Simulation summary

| Compound | Symmetry | Method | Result |
|---|---|---|---|
| nickel scandium tantalum oxide Ni2ScTaO6 | R3, no. 146 | r²SCAN+U | cell volume (hexagonal axes) 325.8 Å³; number of atoms in the cell 30; volume per atom 10.86 Å³ |
| MnNiSn | F-43m | MS-PBEl | volume of the conventional unit cell (Z = 4) 203.6 Å³ |
| zinc gold antimonide ZnAuSb | P6_3mc, no. 186 | OFR2 | unit cell volume 127.7 Å³; number of formula units Z 2 |
| Ti-Mo compound TiMo | Cmmm, no. 65 | LDA | conventional cell volume (Z = 2) 59.95 Å³ |
| Gd-Cu-Cd compound Gd2Cu2Cd | P4/mbm, no. 127 | r²SCAN | volume of the unit cell (10 atoms) 215.0 Å³ |
| scandium aluminum nitride ScAlN2 | C2/m, no. 12 | PBE | unit-cell volume 188.0 Å³; number of formula units Z 4 |
| Pd-Pt-Au-Cu compound PdPtAuCu2 | Cm, no. 8 | LDA | cell volume V (Z = 2) 135.6 Å³; volume per atom 13.56 Å³ |
| WC-type NbN | - | PBEsol | cell volume V 21.29 Å³; number of formula units Z 1 |
| Au-Ga-Sn compound AuGaSn | F-43m, no. 216 | r²SCAN | cell volume V (12 atoms) 264.7 Å³; volume per atom 22.06 Å³ |
| Bi4GeTe7 | P-3m1, no. 164 | vdW-DF2 | cell volume V 463.6 Å³; number of atoms in the cell 12 |
| KMg2InO4 | P2/m | r²SCAN+rVV10 | volume of the conventional unit cell 187.8 Å³; number of formula units Z 2; volume per atom 11.74 Å³ |
| Ge3Si5 | Cmm2, no. 35 | PBEsol | volume of the conventional unit cell 337.5 Å³; number of formula units Z 2 |
| Cu3AsSe4 | Pmm2, no. 25 | r²SCAN | unit cell volume 173.1 Å³; number of formula units Z 1; volume per atom 21.64 Å³ |
| NbP2O7 | P-1, no. 2 | r²SCAN | cell volume 316.2 Å³; number of atoms in the cell 20; volume per atom 15.81 Å³ |
| scandium indium niobium sulfide ScInNb2S8 | P2, no. 3 | optB88-vdW | cell volume V (Z = 1) 258.3 Å³ |
| Ra4TiSi3O12 | P1 | HSE06 | unit-cell volume (20 atoms) 354.6 Å³ |